SnMnZnS4 [Imma, No. 74] / r2SCAN / energy above the convex hull: 41 meV per atom / atomization energy per atom: 3.60 eV/atom / DOS(EF): 0.06 per eV per atom / unenhanced Sommerfeld coefficient γ: 0.91 mJ/(mol K²) / ρ: 4.25 g/cm^3 / E_form (SOC): -0.768 eV/atom
In3Se [Cmmm, No. 65] / r2SCAN+rVV10 / energy above the convex hull: 76 meV per atom / atomization energy per atom: 2.91 eV/atom / DOS(EF): 0.38 per eV per atom / unenhanced Sommerfeld coefficient γ: 3.60 mJ/(mol K²) / ρ: 6.63 g/cm^3
RhScSi2 [Pnma, No. 62] / r2SCAN / energy above the convex hull: 0.0 meV per atom / atomization energy per atom: 5.65 eV/atom / DOS(EF): 0.17 per eV per atom / unenhanced Sommerfeld coefficient γ: 1.56 mJ/(mol K²) / ρ: 5.61 g/cm^3 [experimental value: density 5.62 g/cm³ (ordered YZn3 type, from lattice constants, X-ray diffraction)]
HgAg6F12 [R-3, No. 148] / r2SCAN / energy above the convex hull: 39 meV per atom / atomization energy per atom: 2.79 eV/atom / DOS(EF): 0.38 per eV per atom / unenhanced Sommerfeld coefficient γ: 16.9 mJ/(mol K²) / ρ: 6.24 g/cm^3 / E_form (SOC): -1.304 eV/atom